According to r²SCAN+SOC, CoRh4ZnGa2 [P4/mmm] has a m_orb(Co) for M ∥ c of 0.087 μB and a Co orbital moment for magnetization along the a axis of 0.089 μB.

According to r²SCAN+SOC, MoMn3N [Pm-3m] has a m_orb(N) for M ∥ c of -0.003 μB, a Mo orbital moment for magnetization along the a axis of 0.005 μB and a N orbital moment for magnetization along the a axis of -0.001 μB.

At the r²SCAN+SOC level, Nb2Fe3Al [P6_3/mmc] shows a Nb orbital moment for magnetization along the a axis of -0.007 μB.

According to r²SCAN+SOC, CrMnGaC [P6_3mc] has a m_orb(Cr) for M ∥ c of -0.018 μB and a Cr orbital moment for magnetization along the a axis of -0.010 μB.

At the r²SCAN+SOC level, Na3LiNiRuO6 [C2] shows an orbital magnetic moment of nickel with spins along the b axis of 0.055 μB.

At the r²SCAN+SOC level, LaMn2Pt3 [P6/mmm] shows a Pt orbital moment for magnetization along the a axis of 0.041 μB.

At the r²SCAN+SOC level, chromium sulfide bromide [Pmmn] shows a Cr orbital moment for magnetization along the a axis of -0.011 μB.

At the r²SCAN+SOC level, FeGeAsO [P4/nmm] shows a Fe orbital moment for magnetization along [110] of 0.060 μB.